DFT results

crystal; symmetry; case; theory; remark; result
Cu4Ta3NbO12; C2; -; RS-DDH; -; calculated energy band gap 3.2 eV
LiMnIn2Cl5; Cmc21, No. 36; -; r2SCAN+U+rVV10; -; "energy above the convex hull 36 meV atom⁻¹; density 3.45 g cm⁻³"
MgCdIn4O8; R3m, No. 160; neutral Mg-on-In antisite (MgIn) (6-fold site), supercell size: 28 atoms; r2SCAN+D4; -; "net spin magnetisation per cell 1 μ_B; max. atomic spin moment ms 0.239 μ_B"
Mg2GeS4; Pnma; Mg on Ge's site, in the growth that favours it most; r2SCAN with HSE06 band edges; further charges may be stable; "formation energy at the VBM for charge state +2 0.52 eV; formation energy at the VBM for charge state +1 2.07 eV; formation energy at the VBM for charge state 0 2.77 eV; formation energy at the VBM for charge state -1 3.81 eV; formation energy at the VBM for charge state -2 5.21 eV"
SrZn(OH)4·H2O; P-1, No. 2; mobile electrons; HSE06 + SOC; -; "900 K Seebeck coefficient when doped to 1e+18 carriers per cubic centimeter -539 uV/K; 900 K Seebeck coefficient when doped to 1e+19 carriers per cubic centimeter -342 uV/K; 900 K Seebeck coefficient when doped to 1e+20 carriers per cubic centimeter -159 uV/K"
scheelite-type KIO4; -; -; r2SCAN meta-GGA; -; "occupation n_3p per K atom 6.0; occupied K 3p band center relative to the valence band maximum -9.92 eV; occupation n_5p per I atom 1.6; occupied I 5p band center relative to the valence band maximum -4.49 eV; occupation n_2p per O atom 4.9; occupied O 2p band center relative to the valence band maximum -1.41 eV"
Ni3Si; Fm-3m, No. 225; -; HSE06 hybrid DFT; -; lowest optical-branch frequency at the BZ center (negative for an imaginary mode) 197.1 cm⁻¹
CdZn2Se2Te; P3m1, No. 156; -; r2SCAN meta-GGA; -; conduction-band effective mass 0.09 m0